Simulation summary

Within r2SCAN+rVV10 with HSE06 band edges, an interstitial H atom in Ag3NbSe2S2 (space group No. 35) (at the allowed chemical potentials that minimize its formation energy) is found to have an energy of formation for net charge +1 with the electron chemical potential at the VBM of 1.06 eV, an energy of formation for net charge 0 with the electron chemical potential at the VBM of 2.11 eV and an energy of formation for net charge -1 with the electron chemical potential at the VBM of 3.46 eV. ZrTiSnS6 (space group No. 146) was studied in HISS, where its electron effective mass m* equals 0.70 m_e. Zr2GeSi (space group No. 11) was studied in r2SCAN, where its E_f equals -0.9 eV per atom. ZnGaAlTe4 (space group No. 82) was studied in r2SCAN+rVV10 and r2SCAN (remark: signs depend on the cell's orientation), where its piezoelectric stress coefficient e14 equals 0.05 C m⁻², its piezoelectric stress coefficient e15 equals 0.03 C m⁻², its piezoelectric stress coefficient e31 equals 0.02 C m⁻² and its piezoelectric stress coefficient e36 equals 0.08 C m⁻². Within r2SCAN, Ca2BiO2(AsO4) (space group No. 36) (remark: signs depend on the cell's orientation) is found to have a d33 (SHG) of 0.84 pm/V, a d31 (SHG) of -0.72 pm/V and a d32 (SHG) of -0.34 pm/V. Nb2Ir2In (space group No. 127) was studied in r2SCAN, where its interband contribution to ε_2 at 0.5 eV equals 47, its interband contribution to ε_2 at 0.75 eV equals 28, its interband contribution to ε_2 at 1 eV equals 28, its interband contribution to ε_2 at 1.25 eV equals 33, its interband contribution to ε_2 at 1.5 eV equals 34 and its interband contribution to ε_2 at 2 eV equals 30. Sr2Ca3V3O13 (space group No. 1) was studied in r2SCAN+U, where its modulus of elasticity in shear equals 38 GPa and its modulus of elasticity in tension equals 99 GPa. CuZn2AlS4 (space group No. 121) was studied in Boltzmann equation in r2SCAN, where its off-diagonal fraction κ_OD/κ_L at 300 K (BTE, r2SCAN) equals 1.31 %, its lattice thermal conductivity anisotropy ratio κ_max/κ_min at 300 K (BTE, r2SCAN) equals 1.01, its minimum principal component of κ_ph(300 K) from the BTE at the r²SCAN level equals 12.13 W/(m·K), its average frequency-normalised phonon linewidth at 300 K (Boltzmann transport, r2SCAN) equals 2.39 % and its lattice thermal conductivity (κ_xx + κ_yy + κ_zz)/3 at 300 K in r2SCAN equals 12.18 W/(m·K). Within HSE03, SrMgAgSn2 (space group I-4m2) is found to have a bulk modulus K of 47 GPa. Within r2SCAN+rVV10, the AgBr(110)/CuInS2(110) interface is found to have a work of separation per unit area of 0.808 J/m^2, a d_min (film–substrate) of 2.43 Å and a dipole-induced potential shift at the interface of 0.0925 eV. Holes in Cd2P3Cl (space group C2/c) was studied in HSE06 with spin–orbit coupling, where its S (600 K, doping 1e+18 cm⁻³) equals 583 uV/K, its S (600 K, doping 1e+19 cm⁻³) equals 387 uV/K, its S (600 K, doping 1e+20 cm⁻³) equals 204 uV/K and its S (600 K, doping 1e+21 cm⁻³) equals 81 uV/K. Sr2Mg2P3 (space group C2/m) was studied in r2SCAN shifted to the HSE06 gap, where its calculated absorption threshold measured from the band-gap energy equals 0.28 eV, its energy at which direct absorption first reaches 10 per micrometre equals 2.49 eV, its absorption coefficient at 589 nm from direct transitions equals 2.1 per μm and its limiting efficiency of a 0.5-micrometre-thick solar cell based on the direct absorption spectrum equals 21.3 %. SrUNbO6 (space group No. 163) was studied in r2SCAN+U, where its E_f equals -3.3 eV per atom. Within PBEsol, Ba3Mg2Zn (space group No. 123) (remark: without LO-TO splitting) is found to have a top zone-centre optical mode of 156 cm^-1. the CuSbS2(100)/Sb2Te3(0001) interface was studied in r2SCAN+rVV10, where its work of separation per unit area equals 0.26 J/m^2, its d_min (film–substrate) equals 3.46 Å and its dipole-induced potential shift at the interface equals 0.40 eV. Zr2Rh2GaAl (space group P-6m2) was studied in PBEsol, where its E_f equals -0.8 eV per atom. Within r2SCAN+rVV10, RbKLiI3 (space group No. 12) is found to have a calculated direct band gap of 3.85 eV and a calculated band gap including spin-orbit coupling of 3.62 eV. InSe2 (space group No. 12) was studied in r2SCAN+rVV10, where its cell volume per atom equals 26 Å3/atom. TiPdPtCu (space group No. 216) was studied in r2SCAN, where its interband contribution to ε_2 at 3 eV equals 16 and its interband contribution to ε_2 at 5 eV equals 9.1. P-type carriers in NaSmS2 (space group No. 166) was studied in HSE06, where its S (900 K, doping 1e+18 cm⁻³) equals 785 uV/K, its S (900 K, doping 1e+19 cm⁻³) equals 586 uV/K, its S (900 K, doping 1e+20 cm⁻³) equals 389 uV/K and its S (900 K, doping 1e+21 cm⁻³) equals 197 uV/K. Within HSE06, the (100) surface of BaVOF4 (space group Fdd2) (ending in OF (out of OF3) over 2 F (out of OF3) and Ba2V2F2, from the bulk band edges) is found to have a VBM depth below vacuum of 7.5 eV. Within r2SCAN, rubidium hexacyanocobaltate(III) (space group No. 14) is found to have a band center of the strongest IR absorption of 2170 cm^-1, a band strength A of the most intense IR absorption of 354 km/mol, a total infrared intensity of 1793 km/mol and a maximum polar-mode LO frequency ω_LO of 2176 cm^-1. C16H19NO2S (space group No. 2) was studied in r2SCAN with spin–orbit coupling, where its electronic band gap at the r2SCAN+SOC level equals 3.59 eV. Within r2SCAN+rVV10, YbBi2 (space group No. 63) is found to have an average net Bader charge per Yb atom of 1.34 e and an average net Bader charge per Bi atom of -0.67 e. La4Ti3O12 (space group No. 148) (ε_biax = +1.2% in the (11-20) plane) was studied in PBEsol, where its frequency of the lowest Γ-point optical mode (negative values denote imaginary frequencies) equals 69.49 cm^-1, its average high-frequency dielectric constant equals 6.076 and its directionally averaged long-wavelength refractive index equals 2.465. Within r2SCAN, Li2Bi(CO3)(PO4) (space group No. 4) is found to have a bismuth 6s occupation number per atom of 1.9, a VBM-referenced center of mass of the occupied Bi 6s partial DOS of -8.04 eV, a bismuth 6p occupation number per atom of 1.2, a VBM-referenced center of mass of the occupied Bi 6p partial DOS of -4.36 eV, a carbon 2p occupation number per atom of 1.4 and a VBM-referenced center of mass of the occupied C 2p partial DOS of -5.70 eV. Within r2SCAN with HSE06 band edges, a Rb self-interstitial in RbHfF5 (space group No. 64) (at the allowed chemical potentials that minimize its formation energy) (remark: further charges may be stable) is found to have an E_form (E_F at midgap) of -0.11 eV. Antisite Sn on the Ca sublattice in calcium orthostannate (space group No. 55) was studied in r2SCAN with HSE06 band edges (remark: further charges may be stable), where its (0/+2) level relative to the valence band maximum equals 3.23 eV and its (0/+2) level's depth below the conduction band minimum equals 1.26 eV. TiGaGe (space group No. 63) was studied in r2SCAN+rVV10, where its modulus of elasticity in shear equals 81 GPa and its modulus of elasticity in tension equals 198 GPa. Li3NbO8 (space group No. 121) was studied in r2SCAN, where its second-order elastic constant C33 equals 80.79 GPa, its second-order elastic constant C44 equals 17.36 GPa, its isotropic Poisson ratio (VRH) equals 0.270, its aggregate compressional wave velocity V_P equals 5.529 km s⁻¹, its speed of sound (shear waves, polycrystal) equals 3.104 km s⁻¹ and its elastic Debye temperature θ_D equals 469.3 K. Tl2Cu3(SeO3)6 (space group No. 2) was studied in r2SCAN+U, where its largest site-resolved magnetic moment equals 0.72 Bohr magnetons, its magnetisation μ_0M equals 0.00 T and its lowest energy among non-FM spin configurations, referenced to FM equals -15 meV per magnetic atom. Within r2SCAN+U, BaMo2O2(P2O7)2 (space group No. 14) (remark: the magnetic order is undecided) is found to have a net magnetization of 0.0 μB/atom.